Computed values

With DFT (r2SCAN), we obtain for BaZn2GeSi (I4mm, No. 107) a unit-cell volume (10 atoms) of 209.8 Å³. Calculations on Mn2Fe5Co (P3m1, No. 156) with MACE-MPA-0 (machine-learned potential) yield a unit-cell volume (Z = 1) of 83.72 Å³. With DFT (PBEsol), we obtain for LaSbFe2O6 (R32) a unit-cell volume (hexagonal axes, 30 atoms) of 331.2 Å³. Calculations on BiAl3O6 (Pcca, No. 54) with r²SCAN+rVV10 yield a unit-cell volume (Z = 8) of 823.2 Å³ and a volume per atom of 10.29 Å³. Calculations on CoGe2 (P42/mnm) with PET-OMat-S (machine-learned potential) yield a unit-cell volume of 102.2 Å³ and a number of formula units Z of 2. With hybrid DFT (HSE06), we obtain for LaPtZn (P63/mmc) a unit-cell volume (6 atoms) of 134.8 Å³. Calculations on IrPtSi2 (P21/m, No. 11) with PET-OMat-S (machine-learned potential) yield a unit-cell volume (Z = 2) of 119.4 Å³. Calculations on RaBaFeTeO6 (C2/m, No. 12) with r²SCAN+U yield a unit-cell volume of 586.4 Å³ and a number of atoms in the cell of 40. Calculations on Y2Fe2Sn2C (C2/m, No. 12) with DFT (r2SCAN) yield a unit-cell volume (14 atoms) of 268.4 Å³. With DFT (r2SCAN), we obtain for Si7C (P-43m, No. 215) a unit-cell volume of 138.4 Å³ and a number of atoms in the cell of 8. With MACE-MPA-0 (machine-learned potential), we obtain for PbTiO3 (Amm2) a unit-cell volume (10 atoms) of 131.1 Å³. Calculations on Pd2CuAl3 (P-3m1, No. 164) with PET-OMat-S (machine-learned potential) yield a unit-cell volume (6 atoms) of 84.84 Å³. With MACE-MPA-0 (machine-learned potential), we obtain for IrPt4 (I4/m, No. 87) a unit-cell volume of 153.4 Å³, a number of atoms in the cell of 10 and a volume per atom of 15.34 Å³. With DFT (r2SCAN), we obtain for Y2CoGa8 (P4/mmm, No. 123) a unit-cell volume (11 atoms) of 195.1 Å³. With DFT (LDA), we obtain for β-GaS (P63/mmc) a unit-cell volume of 165.2 Å³ and a number of formula units Z of 4. Calculations on Cu2HgSiTe2Se2 (Fmm2, No. 42) with r²SCAN+rVV10 yield a unit-cell volume (32 atoms) of 795.5 Å³. With DFT (r2SCAN), we obtain for Sr2MoOS3 (P-1, No. 2) a unit-cell volume (42 atoms) of 940.0 Å³. Calculations on Ta14HgGa3SnC10 (P3m1, No. 156) with DFT (r2SCAN) yield a unit-cell volume of 390.0 Å³ and a number of atoms in the cell of 29. With r²SCAN+rVV10, we obtain for Tl2BeGeTe4 (I-42m, No. 121) a unit-cell volume of 471.8 Å³ and a number of formula units Z of 2. With hybrid DFT (HSE06), we obtain for GaTaO4 (Cmmm, No. 65) a unit-cell volume (Z = 2) of 130.6 Å³. Calculations on Zn4As2Se (P-6m2, No. 187) with optB88-vdW yield a unit-cell volume of 175.8 Å³, a number of atoms in the cell of 7 and a volume per atom of 25.11 Å³. Calculations on In2Ag3Sn2 (C2/m, No. 12) with AM05 yield a unit-cell volume of 301.2 Å³, a number of formula units Z of 2 and a volume per atom of 21.51 Å³. Calculations on BaRuAs (P4/nmm, No. 129) with DFT (r2SCAN) yield a unit-cell volume of 175.2 Å³, a number of atoms in the cell of 6 and a volume per atom of 29.20 Å³. With r²SCAN+U, we obtain for LiFe(SO4)F (P-1) a unit-cell volume (32 atoms) of 355.5 Å³.